DFT results

With PBE+D3, we obtain for wurtzite zinc telluride a unit cell volume (Z = 2) of 117.4 Å³.
Calculations on trigonal YScPd2Ga2 [P-3m1] with PET-OMat-S (machine-learned potential) yield a unit cell volume of 113.4 Å³, a number of formula units Z of 1 and a volume per atom of 18.90 Å³.
With r²SCAN+rVV10+SOC, we obtain for trigonal Sn2TiTe6 [P-3m1] a unit cell volume of 279.1 Å³ and a number of atoms in the cell of 9.
Calculations on orthorhombic Pb3ZnSTe3 [Amm2] with HSE06 yield a unit cell volume (16 atoms) of 518.0 Å³.
With PET-OMAD-S (machine-learned potential), we obtain for trigonal GeSn2SSe2 [P3m1] a unit cell volume of 143.5 Å³, a number of atoms in the cell of 6 and a volume per atom of 23.91 Å³.
Calculations on pyrite-type platinum diphosphide with r2SCAN yield a unit cell volume (12 atoms) of 187.4 Å³.
Calculations on hexagonal Y5Si3 [P6_3/mcm] with r²SCAN+rVV10 yield a unit cell volume (16 atoms) of 392.8 Å³ and a volume per atom of 24.55 Å³.
With r2SCAN, we obtain for MoRh2Cu [Pmmn] a unit cell volume (Z = 2) of 108.6 Å³.
With r2SCAN, we obtain for YScF6 [Fm-3m] a unit cell volume (32 atoms) of 589.1 Å³.
With PET-OMat-S (machine-learned potential), we obtain for rhombohedral Mg2NiAg3 [R-3m] a unit cell volume (hexagonal axes, 18 atoms) of 323.8 Å³ and a volume per atom of 17.99 Å³.
With r²SCAN+rVV10, we obtain for monoclinic Tl2HgPuSe4 [P2/m] a unit cell volume of 223.6 Å³ and a number of atoms in the cell of 8.
Calculations on rhombohedral BeHg2ZnTe4 [R3m] with HSE06 yield a unit cell volume (hexagonal axes) of 729.8 Å³ and a number of atoms in the cell of 24.
With PET-OMat-S (machine-learned potential), we obtain for tetragonal Ti8Mn2CoRh5 [I4/mmm] a unit cell volume of 457.4 Å³ and a number of atoms in the cell of 32.
With PET-OMat-S (machine-learned potential), we obtain for rhombohedral TiRhCoSn [R3m] a unit cell volume (hexagonal axes) of 182.9 Å³, a number of atoms in the cell of 12 and a volume per atom of 15.24 Å³.
With r2SCAN, we obtain for monoclinic InGaAl2P4 [Cm] a unit cell volume of 346.0 Å³, a number of formula units Z of 2 and a volume per atom of 21.62 Å³.
Calculations on CsLaIr4Ge4 [P4/nmm] with r2SCAN yield a unit cell volume (20 atoms) of 440.6 Å³ and a volume per atom of 22.03 Å³.